DFT results

Calculations on Sc12ZrAl3 intermetallic [No. 123] with r2SCAN yield a unit cell volume (16 atoms) of 360.0 Å³ and a volume per atom of 22.50 Å³.
With rev-vdW-DF2, we obtain for 1T-PdTe2 a unit cell volume (3 atoms) of 74.22 Å³.
With PBEsol, we obtain for TaP [P-62m] a unit cell volume of 105.1 Å³, a number of formula units Z of 3 and a volume per atom of 17.52 Å³.
Calculations on indium aluminum arsenide (InAl3As4) [No. 10] with PBEsol yield a unit cell volume (8 atoms) of 155.0 Å³.
Calculations on InGa4P5 [I-4m2] with LAK yield a unit cell volume of 441.6 Å³, a number of formula units Z of 2 and a volume per atom of 22.08 Å³.
With r²SCAN+rVV10, we obtain for RhCu2 intermetallic [No. 189] a unit cell volume (9 atoms) of 112.9 Å³.
Calculations on In3BN3P [No. 156] with AM05 yield a unit cell volume (8 atoms) of 117.5 Å³.
Calculations on SrCa3Mg6Ga2 intermetallic [No. 160] with PET-OMat-S (machine-learned potential) yield a unit cell volume (hexagonal axes) of 964.6 Å³ and a number of formula units Z of 3.
With r2SCAN, we obtain for AlB2-type MoB2 a unit cell volume (3 atoms) of 26.20 Å³.
Calculations on C15 SmRh2 with revTPSS yield a unit cell volume (24 atoms) of 423.8 Å³ and a volume per atom of 17.66 Å³.
With LDA, we obtain for La2YScO6 [Cm] a unit cell volume of 272.3 Å³ and a number of atoms in the cell of 20.
Calculations on Tl2TiO3 [Cmc21] with r2SCAN yield a unit cell volume of 413.5 Å³, a number of atoms in the cell of 24 and a volume per atom of 17.23 Å³.
Calculations on Tl3(BF4)F2 [No. 113] with r2SCAN yield a unit cell volume of 395.4 Å³ and a number of atoms in the cell of 20.
With PET-OMat-S (machine-learned potential), we obtain for CuCoSnS4 [Imma] a unit cell volume of 507.9 Å³ and a number of atoms in the cell of 28.
With vdW-DF-cx, we obtain for MgCu2GeTe4 [I-42m] a unit cell volume (16 atoms) of 467.0 Å³.
Calculations on silver iodide (AgI) [No. 194] with r²SCAN+D4 yield a unit cell volume (4 atoms) of 115.4 Å³ and a volume per atom of 28.85 Å³.
With PBEsol, we obtain for KNaCd2Bi2 intermetallic [No. 99] a unit cell volume (6 atoms) of 185.6 Å³.
With PET-OMat-S (machine-learned potential), we obtain for VMoCoNi3 intermetallic [No. 5] a unit cell volume of 141.7 Å³, a number of formula units Z of 2 and a volume per atom of 11.81 Å³.
Calculations on Ta3ZrW2 intermetallic [No. 123] with HSE06 yield a unit cell volume (6 atoms) of 108.0 Å³.
Calculations on Y2Pt10Al3Ga [Amm2] with PBEsol yield a unit cell volume of 497.8 Å³ and a number of formula units Z of 2.
With PET-OMAD-S (machine-learned potential), we obtain for Ga2InSbAs2 [P3m1] a unit cell volume of 158.7 Å³ and a number of formula units Z of 1.
With PBEsol, we obtain for TiRuRhMg intermetallic [No. 216] a unit cell volume of 228.2 Å³, a number of atoms in the cell of 16 and a volume per atom of 14.26 Å³.
With PBEsol, we obtain for scandium gallium oxide (ScGaO3) [No. 54] a unit cell volume of 230.3 Å³ and a number of atoms in the cell of 20.
With PBEsol, we obtain for RuCo2CuAl4 intermetallic [No. 139] a unit cell volume of 194.5 Å³ and a number of atoms in the cell of 16.
With PBEsol, we obtain for scandium chromium hafnium nitride (Sc3CrHf3N8) [No. 166] a unit cell volume (hexagonal axes, Z = 3) of 515.6 Å³ and a volume per atom of 11.46 Å³.
With EAM (force field), we obtain for TaCu intermetallic [No. 129] (remark: doubtful: it relaxed to a cell whose proportions differ from the given one's by over 8%) a unit cell volume (4 atoms) of 60.43 Å³.
With r²SCAN+D4, we obtain for AlSi2O5(OH) [P-1] a unit cell volume (20 atoms) of 208.8 Å³.
Calculations on Pb5STe4 [No. 166] with PET-OMat-S (machine-learned potential) yield a unit cell volume (hexagonal axes, 30 atoms) of 1009 Å³.
Calculations on silver gold indium telluride (AgAuIn2Te4) [No. 82] with r2SCAN yield a unit cell volume (Z = 2) of 538.3 Å³.
Calculations on strontium hafnium niobium oxide (SrHfNb2O8) [No. 12] with HSE12s+SOC yield a unit cell volume (Z = 2) of 403.2 Å³ and a volume per atom of 16.80 Å³.
With r2SCAN, we obtain for CuB2O4 [No. 14] a unit cell volume (14 atoms) of 143.2 Å³.
With rigid-ion Morse (force field), we obtain for SrCaTiSnO6 [No. 47] a unit cell volume (10 atoms) of 124.5 Å³.